{"compound": "orthorhombic Mn₂AmCmO₆", "space_group": "Pmn2₁", "method": "r²SCAN+U", "hull distance [meV atom⁻¹]": 9, "N(EF) [per eV per atom]": 0.03, "γ_bare [×10⁻⁴ k_B/K per atom]": 0.10, "ρ [g cm⁻³]": 9.66, "net magnetisation [μB per formula unit]": 5, "ΔHf (incl. SOC) [eV atom⁻¹]": -2.808}
{"compound": "LaZnSn", "space_group": "P-6m2", "method": "r2SCAN", "hull distance [meV atom⁻¹]": 45, "E_coh [eV atom⁻¹]": 3.61, "N(EF) [per eV per atom]": 0.56, "γ_bare [mJ/(mol K²)]": 3.96, "ρ [g cm⁻³]": 6.76, "ΔHf (incl. SOC) [eV atom⁻¹]": -0.727}
{"compound": "tetragonal Fe₂RuGa", "space_group": "P4/mmm", "method": "r2SCAN", "hull distance [meV atom⁻¹]": 46, "E_coh [eV atom⁻¹]": 4.75, "N(EF) [per eV per atom]": 0.47, "γ_bare [mJ/(mol K²)]": 4.40, "ρ [g cm⁻³]": 9.01}
{"compound": "orthorhombic Ta₂Ni₃Rh₃", "space_group": "Pmmm", "method": "r2SCAN", "hull distance [meV atom⁻¹]": 5, "E_coh [eV atom⁻¹]": 6.27, "N(EF) [per eV per atom]": 0.51, "γ_bare [mJ/(mol K²)]": 9.52, "ρ [g cm⁻³]": 13.22, "ΔHf (incl. SOC) [eV atom⁻¹]": -0.500}
{"compound": "tetragonal TmPd₂Si₂", "space_group": "I4/mmm", "method": "r2SCAN", "hull distance [meV atom⁻¹]": 0.0, "N(EF) [per eV per atom]": 0.42, "γ_bare [mJ/(mol K²)]": 4.95, "ρ [g cm⁻³]": 8.75}
{"compound": "tetragonal Zr₂FeCu", "space_group": "P4/mmm", "method": "r2SCAN", "hull distance [meV atom⁻¹]": 72, "E_coh [eV atom⁻¹]": 5.08, "N(EF) [per eV per atom]": 0.82, "γ_bare [mJ/(mol K²)]": 7.72, "ρ [g cm⁻³]": 7.38}
{"compound": "monoclinic Pd₅Pt₂", "space_group": "C2/m", "method": "r2SCAN", "hull distance [meV atom⁻¹]": 8, "E_coh [eV atom⁻¹]": 4.57, "N(EF) [per eV per atom]": 1.41, "γ_bare [mJ/(mol K²)]": 23.24, "ρ [g cm⁻³]": 14.54, "ΔHf (incl. SOC) [eV atom⁻¹]": -0.027}
{"compound": "cubic Ni₃MnS₄", "space_group": "P4̄3m", "method": "r2SCAN", "hull distance [meV atom⁻¹]": 115, "E_coh [eV atom⁻¹]": 4.15, "N(EF) [per eV per atom]": 0.43, "γ_bare [mJ/(mol K²)]": 8.16, "ρ [g cm⁻³]": 4.41}